Simulation summary

Sc₄PBi₃ in No. 65 by PET-MAD-S 1.6 (machine-learned potential) -> unit cell volume (16 atoms) 398.9 Å³
RbLiBe2F6 in P1 by r²SCAN+rVV10 -> unit cell volume 255.4 Å³, number of atoms in the cell 20, volume per atom 12.77 Å³
Zr₂TiS₃Se₃ in No. 156 by PBE+D3(BJ) (remark: doubtful) -> unit cell volume (9 atoms) 195.8 Å³
beryllium sulfide (BeS) in No. 186 by r2SCAN -> unit cell volume 577.2 Å³, number of atoms in the cell 40, volume per atom 14.43 Å³
LaGeSe₃ in No. 14 by r²SCAN+rVV10 -> unit cell volume 531.2 Å³, number of atoms in the cell 20, volume per atom 26.56 Å³
Pd₇Sc₂Nb₁₂Mo₈Se₈S₃₂ in No. 160 by r2SCAN -> unit cell volume (hexagonal axes) 3879 Å³, number of formula units Z 3
Pt₂IrSi₃ in No. 123 by LDA -> unit cell volume (6 atoms) 82.48 Å³
BaAgSb in P63/mmc by r2SCAN -> unit cell volume 191.0 Å³, number of atoms in the cell 6
InB₅P₃Sb₃ in No. 156 by MACE-MPA-0 (machine-learned potential) -> unit cell volume 211.3 Å³, number of formula units Z 1
Ti₂Nb₃CN₄ in No. 187 by PET-OMat-S (machine-learned potential) -> unit cell volume (Z = 1) 108.0 Å³
Bi2CoIrSe2 in P21 by r²SCAN+rVV10 -> unit cell volume (12 atoms) 249.7 Å³
Cs₂NaInF₆ in No. 225 by r2SCAN -> unit cell volume (40 atoms) 702.0 Å³
Pd3AuSn2Sb6 in R-3 by MACE-MPA-0 (machine-learned potential) -> unit cell volume (hexagonal axes) 873.8 Å³, number of formula units Z 3, volume per atom 24.27 Å³
ThNiAl4Si2 in P4/mmm by r2SCAN -> unit cell volume 137.1 Å³, number of formula units Z 1
KLi₂NbS₄ in No. 121 by r²SCAN+rVV10 -> unit cell volume (Z = 2) 372.0 Å³, volume per atom 23.25 Å³
PbSnSeTe in No. 160 by LDA -> unit cell volume (hexagonal axes) 344.8 Å³, number of formula units Z 3, volume per atom 28.73 Å³
1T-silicon ditelluride by LDA -> unit cell volume (Z = 1) 78.93 Å³
BaMgPb in No. 129 by PET-OMAD-S (machine-learned potential) -> unit cell volume 198.8 Å³, number of formula units Z 2
CaNi₄Si₂ in No. 136 by r2SCAN -> unit cell volume (Z = 2) 184.7 Å³
HfGa₂Al in No. 164 by r2SCAN -> unit cell volume 200.8 Å³, number of atoms in the cell 12, volume per atom 16.73 Å³
Ti2NbGe6 in C222 by r²SCAN-L -> unit cell volume (18 atoms) 288.6 Å³
Na₂CdSnS₄ in No. 82 by r2SCAN -> unit cell volume 427.5 Å³, number of formula units Z 2
NaBa7Sr16Fe16N32 in Pm by r2SCAN -> unit cell volume (72 atoms) 1349 Å³
FeCuAl₂ in No. 225 by r2SCAN -> unit cell volume (16 atoms) 201.3 Å³
molybdenum triboride (MoB₃) in No. 166 by HSE12s -> unit cell volume (hexagonal axes) 215.1 Å³, number of formula units Z 6
Ir4Si9 in I4/m by r2SCAN -> unit cell volume 1196 Å³, number of atoms in the cell 78, volume per atom 15.33 Å³
NiCoMoS₄ in No. 25 by r²SCAN+rVV10 -> unit cell volume (28 atoms) 439.9 Å³, volume per atom 15.71 Å³
LiZnBO₃ in No. 2 by r²SCAN+rVV10 -> unit cell volume 114.7 Å³, number of formula units Z 2, volume per atom 9.560 Å³
CsAu₃Te₂ in No. 164 by r2SCAN (remark: doubtful: it relaxed to a cell whose proportions differ from the given one's by over 8%) -> unit cell volume 214.9 Å³, number of formula units Z 1
CuC₃N₂H₄Cl₃ in No. 2 by r²SCAN+rVV10 -> unit cell volume (26 atoms) 327.9 Å³, volume per atom 12.61 Å³
RbLi₂Br₃ in No. 71 by r²SCAN+rVV10 -> unit cell volume 322.6 Å³, number of atoms in the cell 12
MnFePd₃Ni₃ in No. 115 by PBEsol -> unit cell volume 100.2 Å³, number of atoms in the cell 8, volume per atom 12.53 Å³